Computed values

compound	space group	system	method	average Mössbauer isomer shift (IS) referenced to InSb [mm/s]
AlClS4Sb2	C2/m	121Sb Mössbauer spectroscopy	r2SCAN+rVV10	-6.20
Ba2In2Sb3	C2/m	121Sb Mössbauer spectrum	r2SCAN+rVV10	-0.04